DFT results

When B2 La1 Ti2 in I4/mmm is calculated with MACE-MPA-0 (machine-learned potential), the elastic modulus C44 is 23.29 GPa, the VRH Poisson's ratio is 0.282, the isotropic aggregate V_P is 4.373 km s⁻¹, the transverse elastic wave velocity in the polycrystal is 2.411 km s⁻¹ and the Debye temperature Θ_D from the average sound velocity is 311.7 K. We ran PET-OMAD-S (machine-learned potential) on S1 Te1 Zn2 in P3m1 and found that its elastic modulus C44 is 19.84 GPa, its VRH Poisson's ratio is 0.306, its isotropic aggregate V_P is 4.282 km s⁻¹, its transverse elastic wave velocity in the polycrystal is 2.263 km s⁻¹ and its Debye temperature Θ_D from the average sound velocity is 263.0 K. We ran MACE-MPA-0 (machine-learned potential) on Ge1 Sn1 Sr2 Zn2 in P-6m2 and found that its elastic modulus C44 is 29.73 GPa, its VRH Poisson's ratio is 0.249, its isotropic aggregate V_P is 3.925 km s⁻¹, its transverse elastic wave velocity in the polycrystal is 2.270 km s⁻¹ and its Debye temperature Θ_D from the average sound velocity is 250.3 K. We ran PET-OMat-S (machine-learned potential) on NbCo4Ti5 in P4/mmm and found that its elastic modulus C44 is 62.08 GPa, its VRH Poisson's ratio is 0.351, its isotropic aggregate V_P is 5.666 km s⁻¹, its transverse elastic wave velocity in the polycrystal is 2.718 km s⁻¹ and its Debye temperature Θ_D from the average sound velocity is 376.5 K. We ran EAM (force field) on Al3 Pt3 Ti2 in R-3m and found that its elastic modulus C44 is 29.96 GPa, its VRH Poisson's ratio is 0.373, its isotropic aggregate V_P is 4.272 km s⁻¹, its transverse elastic wave velocity in the polycrystal is 1.922 km s⁻¹ and its Debye temperature Θ_D from the average sound velocity is 256.0 K. We ran HSE06 on AgPdSn2 in P4/mmm and found that its elastic modulus C44 is -21.91 GPa. We ran PET-OMAD-S (machine-learned potential) on O2 Sr1 Te1 Zr1 in P4mm and found that its elastic modulus C44 is 12.36 GPa, its VRH Poisson's ratio is 0.357, its isotropic aggregate V_P is 4.786 km s⁻¹, its transverse elastic wave velocity in the polycrystal is 2.256 km s⁻¹ and its Debye temperature Θ_D from the average sound velocity is 274.7 K. When Bi1 Br6 K1 Mg1 in P312 is calculated with PET-OMat-S (machine-learned potential), the elastic modulus C44 is 4.47 GPa, the VRH Poisson's ratio is 0.313, the isotropic aggregate V_P is 2.264 km s⁻¹, the transverse elastic wave velocity in the polycrystal is 1.181 km s⁻¹ and the Debye temperature Θ_D from the average sound velocity is 117.9 K.